Simulation summary

compound & symmetry & theory & result \\
\hline
tetragonal CuAl$_3$As$_2$Se$_2$ & P-4m2 & DFT (r2SCAN) & nearest-neighbour Cu–Se distance 2.42 Å; nearest-neighbour Al–Se distance 2.43 Å; nearest-neighbour Al–As distance 2.44 Å \\
monoclinic NiInZrTe$_3$ & P2$_1$/m & r2SCAN+rVV10 & ħω_p (intraband, unscreened) 2.02 eV; minimum unscreened ħω_p over polarizations 1.30 eV; lowest plasmon excitation energy 15.71 eV; solar absorptance at zero transmittance 56 %; luminous transmittance of a 10 nm thick film 31 %; spectral width of the indefinite-permittivity range 0.00 eV \\